First-principles data

Within r2SCAN, bismuth replacing magnesium (BiMg) in MgRb3H5 in I4/mcm (on 1 of 4 sublattice sites) is found to have a ΔE_sub of 2.94 eV.
Within LDA, sulfur replacing antimony (SSb) (site 3 of 3) in Ga7AsSb6 in Imm2 (on 1 of 12 sublattice sites) (remark: doubtful: it includes the strain energy of another functional's geometry) is found to have a ΔE_sub of -0.31 eV.
Within r²SCAN+SOC, titanium replacing niobium (TiNb) in Mo5Nb3 in Im-3m (on 1 of 12 sublattice sites) (remark: doubtful: it includes the strain energy of another functional's geometry) is found to have a ΔE_sub of -0.05 eV.
Aluminum replacing beryllium (AlBe) in strontium tetrafluoroberyllate in P2_1/c (on 1 of 8 sublattice sites) was studied in HSE06, where its ΔE_sub equals 2.78 eV.
Rhenium replacing titanium (ReTi) in Co7Ti4Ge6 in Im-3m (on 1 of 8 sublattice sites) was studied in PBEsol, where its ΔE_sub equals 2.82 eV.
Within PBEsol, cadmium replacing silver (CdAg) (next to 6 Ag and 6 Pd) in Ag5Pd4 in I4/mmm (on 1 of 15 sublattice sites) (remark: doubtful) is found to have a ΔE_sub of -0.81 eV.
Iridium replacing silicon (IrSi) in chalcopyrite zinc silicon diarsenide in I-42d (on 1 of 8 sublattice sites) was studied in AM05 (remark: doubtful: it includes the strain energy of another functional's geometry), where its ΔE_sub equals 1.63 eV.
Within BEEF-vdW, copper replacing platinum (CuPt) (next to 2 Mo, 6 Ni and 4 Pt) in Ni5Pt6Mo in Cmmm (on 1 of 18 sublattice sites) (remark: doubtful: it includes the strain energy of another functional's geometry) is found to have a ΔE_sub of 0.30 eV.
Within HSE06, chlorine replacing sulfur (ClS) (site 2 of 2) in Cd2SSe in Pmm2 (on 1 of 6 sublattice sites) (remark: doubtful: it includes the strain energy of another functional's geometry) is found to have a ΔE_sub of 0.80 eV.
Mg substituting for Ti in Ti2NbTa2C5 in R-3m (1 in 8) was studied in PBEsol, where its ΔE_sub equals 3.61 eV.
Hafnium replacing zirconium (HfZr) (6-fold site) in WZrC2 in P3 (on 1 of 9 sublattice sites) was studied in HSE06 (remark: doubtful: it includes the strain energy of another functional's geometry), where its ΔE_sub equals -0.07 eV.
Sn substituting for As (6-fold site) in La2PtAs2 in P63/mmc (1 in 12) was studied in PET-OMAD-S (machine-learned potential), where its ΔE_sub equals 1.73 eV.
Within r2SCAN, Hf substituting for Zr in Sc3ZrSn2 in P-4m2 (1 in 4) is found to have a ΔE_sub of 0.30 eV.
Within r²SCAN+rVV10, oxygen replacing nitrogen (ON) (site 2 of 8) in In2Zn3Ge3N8 in Pm (on 1 of 16 sublattice sites) is found to have a ΔE_sub of -0.88 eV.
Within r2SCAN, palladium replacing gallium (PdGa) in zinc gallium oxide in I4_1/amd (on 1 of 8 sublattice sites) is found to have a ΔE_sub of 4.62 eV.
Titanium replacing niobium (TiNb) (3-fold site) in niobium mononitride in P-62m (on 1 of 18 sublattice sites) was studied in r²SCAN+SOC (remark: doubtful: it includes the strain energy of another functional's geometry), where its ΔE_sub equals -0.92 eV.